Computed values

* BaIn2Te4 (space group I422): DFT-HSE06 theoretical smallest direct gap 1.97 eV, density ρ 5.42 g/cm³, energy above the convex hull of competing phases 17 meV atom⁻¹
* tetragonal LiLuRb₂Sb₂ (space group P4̄m2, no. 115), start: r²SCAN: G0W0@r²SCAN minimum direct band gap Eg (G0W0 on r2SCAN) 2.81 eV, energy difference between the lowest direct and fundamental quasiparticle gaps (G₀W₀, r²SCAN starting point) 0.23 eV
* PdS6Cl2 (space group P21/c): vdW-DF3-opt2 sliding energy barrier 4.10 meV/Å², sliding barrier ΔE_slide (larger value if there are two inequivalent gaps) 4.10 meV/Å²
* tetragonal AlBaFO₄Sr₂ (space group I4/mcm, no. 140): DFT-r2SCAN density ρ 5.26 g/cm³, energy above the convex hull of competing phases -12 meV atom⁻¹, atomization energy per atom 5.75 eV/atom
* tetragonal ClFeO₄W (space group P4/nmm, no. 129): r²SCAN+rVV10 density ρ 4.93 g/cm³, energy above the convex hull of competing phases 50 meV atom⁻¹, atomization energy per atom 5.63 eV/atom
* AuZn3 (space group R-3m): PET-OMat-S (machine-learned potential) lowest q = 0 optical phonon frequency ν_opt (minus sign if imaginary) 44.65 cm⁻¹
* orthorhombic PdS₂Tl₂ (space group Pbam, no. 55): DFT-r2SCAN density ρ 8.02 g/cm³, energy above the convex hull of competing phases 23 meV atom⁻¹, atomization energy per atom 3.27 eV/atom
* cubic IrLiMgSn (space group F4̄3m, no. 216): DFT-r2SCAN optical transmission window width above the lowest-energy plasmon 0.00 eV, energy width of the hyperbolic regime 0.00 eV, C* 2, L* value 72, CIELAB red–green component -1, CIELAB yellow-blue coordinate b* 1
* trigonal Bi₂Cd₂S₁₁Zr₃ (space group P3̄m1, no. 164): r²SCAN+rVV10 density ρ 5.05 g/cm³, energy above the convex hull of competing phases 42 meV atom⁻¹, atomization energy per atom 4.46 eV/atom
* monoclinic B₂BaF₈ (space group C2/m, no. 12): DFT-HSE06 theoretical band-gap energy 10.4 eV
* Li2Mn2GaTe5 (space group P21): DFT-r2SCAN density ρ 4.51 g/cm³, energy above the convex hull of competing phases 62 meV atom⁻¹, atomization energy per atom 3.03 eV/atom, N(EF) 0.30 per eV per atom
* orthorhombic Au₃Sn (space group Pmmn, no. 59): DFT-r2SCAN net spin moment 0.0 μ_B/atom
* orthorhombic BaCd₂Pt (space group Cmcm, no. 63): anisotropic Eliashberg theory in PBEsol superconducting transition temperature from anisotropic Eliashberg theory 0.2 K
* rhombohedral AlBiO₃: PBE+D3(BJ) static k value 55 [experimental value: static permittivity = 94.2 (rhombohedral, ceramic, 298 K)]
* rhombohedral BN (space group R3m, no. 160): DFT-PBE density ρ 1.75 g/cm³, energy above the convex hull of competing phases -1139 meV atom⁻¹, atomization energy per atom 7.02 eV/atom [experimental value: BN (phase not stated): density = 2.25 g/cm³ (300 K); BN (zincblende, F-43m): cohesive energy = 6.7 eV per atom]
* cubic NbO (space group Pm3̄m, no. 221): DFT-r2SCAN energy width of the hyperbolic regime 0.00 eV, C* 11, L* value 81, CIELAB red–green component -8, CIELAB yellow-blue coordinate b* 7, minimum plasma energy over polarizations 5.38 eV